Simulation summary

triclinic La(H2PO2)3·H2O [P-1] | r²SCAN+rVV10 | electron occupation of the 3p subshell per phosphorus atom: 1.9 | DOS-weighted average of E − E_VBM over occupied P 3p states: -4.79 eV | electron occupation of the 2p subshell per oxygen atom: 4.9 | DOS-weighted average of E − E_VBM over occupied O 2p states: -2.24 eV